Simulation summary

Q: What does r2SCAN meta-GGA give for La2NiPt6B in R-3m?
A: The log moment slope with log volume is 1.85 and the hydrostatic bulk modulus is 155 GPa.

Task: estimate the r2SCAN meta-GGA result for Ca2FePt2 in Immm.
Answer: sizes of spin moments (with spin-orbit coupling, Fe) 3.13 μB and sizes of spin moments (with spin-orbit coupling, Pt) 0.18 μB